DFT results

Sc₃MgN (P2/m, #10) was studied in DFT-r2SCAN, where its scandium 3d occupation number per atom equals 1.8, its centre of gravity of the occupied Sc 3d states with respect to the Fermi energy equals -1.67 eV, its nitrogen 2p occupation number per atom equals 4.2 and its centre of gravity of the occupied N 2p states with respect to the Fermi energy equals -4.33 eV.
Ba₂Ag₃In₄Sn (P-4m2, #115) was studied in DFT-r2SCAN, where its indium 5p occupation number per atom equals 2.5, its centre of gravity of the occupied In 5p states with respect to the Fermi energy equals -2.29 eV, its tin 5s occupation number per atom equals 1.4, its centre of gravity of the occupied Sn 5s states with respect to the Fermi energy equals -7.47 eV, its tin 5p occupation number per atom equals 2.9 and its centre of gravity of the occupied Sn 5p states with respect to the Fermi energy equals -2.96 eV.
Sr2Fe2(PO4)3F2 (P-1) was studied in r²SCAN+U, where its iron 3d occupation number per atom equals 5.6, its normalized first moment of the occupied Fe 3d projected density of states about the VBM equals -5.75 eV, its phosphorus 3p occupation number per atom equals 1.0, its normalized first moment of the occupied P 3p projected density of states about the VBM equals -4.93 eV, its oxygen 2p occupation number per atom equals 5.1 and its normalized first moment of the occupied O 2p projected density of states about the VBM equals -2.79 eV.
Mg₆Ag₅Bi (Immm, #71) was studied in DFT-r2SCAN, where its silver 4d occupation number per atom equals 9.9, its centre of gravity of the occupied Ag 4d states with respect to the Fermi energy equals -5.41 eV, its bismuth 6s occupation number per atom equals 1.9, its centre of gravity of the occupied Bi 6s states with respect to the Fermi energy equals -11.60 eV, its bismuth 6p occupation number per atom equals 4.5 and its centre of gravity of the occupied Bi 6p states with respect to the Fermi energy equals -3.52 eV.
Within r²SCAN+rVV10, RbGeAt₃ (P2₁/m, #11) is found to have an astatine 6p occupation number per atom of 5.3 and a normalized first moment of the occupied At 6p projected density of states about the VBM of -1.71 eV.
Within DFT-r2SCAN, CaAg₂Ga₅ (Immm, #71) is found to have a silver 4d occupation number per atom of 9.7, a centre of gravity of the occupied Ag 4d states with respect to the Fermi energy of -5.58 eV, a gallium 4s occupation number per atom of 1.2, a centre of gravity of the occupied Ga 4s states with respect to the Fermi energy of -6.16 eV, a gallium 4p occupation number per atom of 2.2 and a centre of gravity of the occupied Ga 4p states with respect to the Fermi energy of -3.66 eV.
Within DFT-r2SCAN, BaGaAl₃ (I4mm, #107) is found to have a barium 5p occupation number per atom of 5.9, a centre of gravity of the occupied Ba 5p states with respect to the Fermi energy of -13.70 eV, a gallium 4s occupation number per atom of 1.1, a centre of gravity of the occupied Ga 4s states with respect to the Fermi energy of -6.83 eV, a gallium 4p occupation number per atom of 2.6 and a centre of gravity of the occupied Ga 4p states with respect to the Fermi energy of -2.89 eV.
Within r²SCAN+U, Ra4Mn3AmO12 (R-3m) is found to have an oxygen 2p occupation number per atom of 5.0 and a normalized first moment of the occupied O 2p projected density of states about the VBM of -2.58 eV.
Sc3Pd2Zn9 (Immm) was studied in DFT-r2SCAN, where its scandium 3d occupation number per atom equals 2.1, its centre of gravity of the occupied Sc 3d states with respect to the Fermi energy equals -1.74 eV, its palladium 4d occupation number per atom equals 9.5, its centre of gravity of the occupied Pd 4d states with respect to the Fermi energy equals -3.39 eV, its zinc 3d occupation number per atom equals 10 and its centre of gravity of the occupied Zn 3d states with respect to the Fermi energy equals -7.52 eV.
AcVO₃ (Imma, #74) was studied in r²SCAN+U, where its actinium 6d occupation number per atom equals 1.1, its normalized first moment of the occupied Ac 6d projected density of states about the VBM equals -4.73 eV, its actinium 5f occupation number per atom equals 0.4, its normalized first moment of the occupied Ac 5f projected density of states about the VBM equals -4.21 eV, its vanadium 3d occupation number per atom equals 3.1 and its normalized first moment of the occupied V 3d projected density of states about the VBM equals -2.64 eV.
Lu2Mo3Si4 (Pnma) was studied in DFT-r2SCAN, where its lutetium 5d occupation number per atom equals 2.4, its centre of gravity of the occupied Lu 5d states with respect to the Fermi energy equals -3.20 eV, its lutetium 4f occupation number per atom equals 14, its centre of gravity of the occupied Lu 4f states with respect to the Fermi energy equals -4.58 eV, its molybdenum 4d occupation number per atom equals 5.5 and its centre of gravity of the occupied Mo 4d states with respect to the Fermi energy equals -2.65 eV.
Y4GaTe3 (P2/c) was studied in r²SCAN+rVV10, where its tellurium 5s occupation number per atom equals 1.6, its centre of gravity of the occupied Te 5s states with respect to the Fermi energy equals -12.53 eV, its tellurium 5p occupation number per atom equals 4.5 and its centre of gravity of the occupied Te 5p states with respect to the Fermi energy equals -4.17 eV.